Computed values

Q: What does PET-MAD-S 1.6 (machine-learned potential) give for Sn2Ge6Se3Te5 in Pm?
A: The formation energy is -0.1 eV/atom.

Q: What does r2SCAN meta-GGA give for Y<sub>8</sub>CuAl<sub>3</sub> in P6<sub>3</sub>mc?
A: The volume is 26 Å³/atom.

Q: What does r²SCAN+rVV10 give for LaRuSi in P4/nmm (partner: MgO(001))?
A: The work of adhesion to MgO(001) by r2SCAN+rVV10 is 0.54 J/m², the wetting ratio with MgO(001) by r2SCAN+rVV10 is 0.46 and the energy of the interface with MgO(001) by r2SCAN+rVV10 is 1.31 J/m².

Task: estimate the r²SCAN+rVV10 with HSE06 band edges result for a fluorine substitutional on selenium in DyPSe3S in #2 (site 2i at 0.07 0.04 0.73).
Answer: unpaired electrons (charge +1) 0.00, unpaired electrons (charge 0) 1 and unpaired electrons (charge -1) 0.00

Q: What does HSE06 hybrid DFT give for a (1 1 -1)-oriented InF<sub>2</sub> surface in C2/c (F termination above a half-occupied layer of In and F, from the bulk band edges)?
A: The surface electron affinity is 3.9 eV.

Task: estimate the DFT (PBEsol) result for an iodine-for-sulfur substitution (I<sub>S</sub>) (site 2 of 3) in ordered CdS<sub>0.6</sub>Te<sub>0.4</sub> in R3m (substitution level 1/12) (remark: doubtful).
Answer: substitution energy 0.7 eV

Q: What does r²SCAN+rVV10 give for Sm(IO<sub>3</sub>)<sub>3</sub>·2H<sub>2</sub>O in P-1 (remark: 4f levels left out)?
A: The gap slope with pressure is -86.4 meV/GPa, the theoretical gap slope with log volume is 2.60 eV, the theoretical least direct gap slope with log volume is 2.30 eV and the hydrostatic bulk modulus is 30.1 GPa.

Q: What does DD-RSH-CAM give for Ti on Ga's site in wurtzite GaN in P63mc (remark: further charges may be stable)?
A: The zero phonon line (hole capture at charge 0) is 3.09 eV, the relaxation energy (hole capture at charge 0) is 0.75 eV, the mean phonon energy (hole capture at charge 0) is 83 meV, the lower bound on the Huang Rhys factor (hole capture at charge 0) is 9.1 and the emission peak if radiative (hole capture at charge 0) is 2.34 eV.

Q: What does PBEsol+SOC give for Cr2BiTe6 in P-31m (spins alternating (0001) planes)?
A: The net magnetic moment is 0.0 μB/atom.

Task: estimate the r2SCAN meta-GGA result for a platinum-for-ruthenium substitution (Pt<sub>Ru</sub>) (site 5 of 5) in RuIr in Cm (substitution level 1/15).
Answer: lattice constant a 16.58 Å, lattice constant b 2.723 Å, lattice constant c 6.412 Å, mean distance from the doped site to its 12 nearest neighbours 2.732 Å and change in volume per atom 0.458 %

Q: What does r²SCAN+U give for Ca<sub>8</sub>Zn<sub>3</sub>CoSi<sub>8</sub>O<sub>28</sub> in P-4?
A: The volume is 13 Å³/atom.

Task: estimate the HSE06 with spin–orbit coupling result for holes in Li3RhH4 in Cmcm.
Answer: highest power factor over relaxation time (300 K) 63 ×10¹⁰ W/(m K² s), highest power factor over relaxation time (600 K) 110 ×10¹⁰ W/(m K² s) and highest power factor over relaxation time (900 K) 130 ×10¹⁰ W/(m K² s)

Q: What does r2SCAN meta-GGA give for YMg<sub>3</sub>Ir in P2<sub>1</sub>/m?
A: The mean Bader basin volume (Y) is 17.2 Å³, the mean Bader basin volume (Mg) is 15.1 Å³ and the mean Bader basin volume (Ir) is 47.0 Å³.

Task: estimate the HSE06 hybrid DFT result for Nd on Cd's site in Cu2CdGeSe2S2 in Fmm2 (remark: 4f levels left out).
Answer: transition level above valence band (+1/0) 1.21 eV and transition level below conduction band (+1/0) 0.01 eV

Q: What does r2SCAN meta-GGA give for Zr6IrC4 in Cmcm?
A: The permittivity at 633 nm (ε1) is 0.84 and the permittivity at 633 nm (ε2) is 14.

Q: What does r²SCAN with spin–orbit coupling give for hole-type charge carriers in chalcopyrite GaAs<sub>0.5</sub>P<sub>0.5</sub>?
A: The highest power factor over relaxation time (with a coefficient of at least 100 microvolt per K, 300 K) is 8.8 ×10¹⁰ W/(m K² s) and the highest power factor over relaxation time (with a coefficient of at least 100 microvolt per K, 600 K) is 36 ×10¹⁰ W/(m K² s).

Task: estimate the DFT (PBEsol) result for a (11-20)-oriented InAl<sub>4</sub>As<sub>4</sub>Sb surface in R3m (film 4.1 angstroms in thickness).
Answer: surface ionization energy 5.5 eV

Q: What does r2SCAN meta-GGA give for La2Ni4GeP3 in P-4m2?
A: The unscreened plasma energy of free electrons is 3.74 eV, the least unscreened plasma energy over polarisations is 2.74 eV, the lowest plasmon is 16.18 eV, the sunlight absorbed by an opaque piece is 48 %, the daylight through a 10 nm film is 32 % and the width of hyperbolic range is 0.00 eV.

Q: What does r2SCAN meta-GGA give for La<sub>3</sub>Pd<sub>5</sub>Si in Imma?
A: The elastic constant (C44) is 33.0 GPa, the elastic constant (C55) is 22.2 GPa and the elastic constant (C66) is 27.6 GPa.

Task: estimate the r2SCAN meta-GGA result for Y2Ni2SiC in Immm.
Answer: field gradient Vzz (Y) 10.4 ×10²¹ V/m², field gradient's asymmetry (Y) 0.32, field gradient Vzz (Ni) -1.35 ×10²¹ V/m², field gradient's asymmetry (Ni) 0.49, quadrupole coupling size (Ni) 5.28 MHz and highest NQR line (Ni) 2.74 MHz

Task: estimate the r2SCAN meta-GGA result for crystalline Ta<sub>3</sub>ZrC<sub>4</sub>/a-HfO<sub>2</sub>, interfacial oxygen 2 nm⁻² (remark: a learned potential made the glass).
Answer: work function of the parted electrode 5.489 eV and unrelaxed work of separation 3.688 J/m²

Q: What does r2SCAN meta-GGA give for a neutral Zn vacancy in Mg3Pt4Zn in I4/mmm (32-atom cell, from the pure elements) (remark: doubtful)?
A: The formation energy is 2.0 eV.

Q: What does HSE06 with spin–orbit coupling give for conduction electrons in Ga<sub>2</sub>Se<sub>3</sub> in I4<sub>1</sub>md?
A: The Seebeck coefficient at 900 K (doping 1e+18 per cm³) is -665 μV/K, the Seebeck coefficient at 900 K (doping 1e+19 per cm³) is -467 μV/K, the Seebeck coefficient at 900 K (doping 1e+20 per cm³) is -274 μV/K and the Seebeck coefficient at 900 K (doping 1e+21 per cm³) is -112 μV/K.

Task: estimate the r²SCAN+rVV10 with HSE06 band edges result for a film of hexagonal Mg(0001) on cubic Ge(111) (remark: this method failed a lab check: a barrier's change between two metals on one substrate).
Answer: electron barrier 0.493 eV and hole barrier 0.178 eV

Q: What does HSE06 hybrid DFT give for the lanthanum-fluorine pair (La<sub>Zr</sub>–F<sub>i</sub>) in monoclinic ZrO<sub>2</sub> (remark: La_Zr–F_i(+1) can rearrange into a lower defect; the host may rearrange around La_Zr–F_i(+1); a lower state of La_Zr–F_i(+1) may be missing; shallow levels aren't counted)?
A: The highest stable charge is 1 e.

Q: What does r2SCAN meta-GGA give for K<sub>2</sub>SrP<sub>4</sub>O<sub>12</sub> in I-4 (for T = 300 K)?
A: The frequency below which heat is carried in 100 nm grains (50%) is 50 cm-1 and the frequency below which heat is carried in 100 nm grains (90%) is 297 cm-1.

Task: estimate the r2SCAN meta-GGA result for DyRu2Si2 in I4/mmm, no. 139.
Answer: highest phonon energy 50 meV

Q: What does r²SCAN+rVV10, against HSE06's band edges give for a bismuth-for-nickel substitution (Bi<sub>Ni</sub>) in O1-NiO<sub>2</sub>?
A: The defect's donor level, below the conduction-band bottom is 0.27 eV, the defect's deepest level, from the nearer band edge is 0.27 eV, the peak of the defect's emission is 1.92 eV and the defect's classical barrier to capture is 3.19 eV.

Q: What does r2SCAN meta-GGA give for HoGa in Cmcm?
A: The states at the Fermi level is 0.54 per eV per atom.

Task: estimate the r2SCAN meta-GGA result for Ag4Au2CaSrY4 in Imm2, no. 44.
Answer: mean distance from Sr to its 14 nearest neighbours 3.481 Å

Q: What does r2SCAN meta-GGA give for a (1 0 1)-oriented Mg<sub>3</sub>Sb<sub>2</sub> surface in P4<sub>2</sub>/nmc?
A: The surface energy is 0.4 J/m2.

Q: What does r²SCAN+U give for NiTi<sub>3</sub>V<sub>2</sub>(PO<sub>4</sub>)<sub>6</sub> in R3 (for T = 600 K)?
A: The lattice thermal conductivity is 2.4 W/(m K), the isotopically pure lattice thermal conductivity is 2.4 W/(m K), the lattice thermal conductivity in 100 nm grains is 2.1 W/(m K), the lattice thermal diffusivity is 0.80 mm²/s, the isochoric heat capacity is 2.95 MJ/(m³ K) and the heat capacity weighted anharmonic linewidth percent of frequency is 4.6.